formula  symmetry  functional  result
TbPdGa  Pnma, No. 62  r2SCAN  electron–phonon coupling constant λ 0.57; percentage of the electron-phonon coupling constant λ from the three lowest branches 32 %; critical temperature for superconductivity with the 4f electrons treated as nonmagnetic 1.2 K; Tc (anisotropic gap, no 4f moments) 1.2 K; critical temperature Tc from McMillan's formula with 4f magnetism ignored 1.4 K; Tc (Allen-Dynes, no 4f moments) 1.4 K
Mg₃RhAu₂In₃  P6̄2m, No. 189  r2SCAN  electron–phonon coupling constant λ 0.32; percentage of the electron-phonon coupling constant λ from the three lowest branches 38 %; Tc 0.00 K; anisotropic Tc 0.00 K; phonon-enhanced Sommerfeld coefficient 7.4 mJ/(K² mol of formula units); total DOS at the Fermi level (both spins) 0.26 per eV per atom
YMg₂ZrAu₄  P4/mmm, No. 123  r2SCAN  electron–phonon coupling constant λ 0.69; percentage of the electron-phonon coupling constant λ from the three lowest branches 46 %; Tc 1.7 K; anisotropic Tc 1.8 K; McMillan Tc 1.9 K; superconducting transition temperature from the Allen–Dynes formula 2.0 K
YNiSi  Pnma, No. 62  r2SCAN  electron–phonon coupling constant λ 0.45; percentage of the electron-phonon coupling constant λ from the three lowest branches 18 %; Tc 0.75 K; anisotropic Tc 0.81 K; McMillan Tc 0.84 K; superconducting transition temperature from the Allen–Dynes formula 0.86 K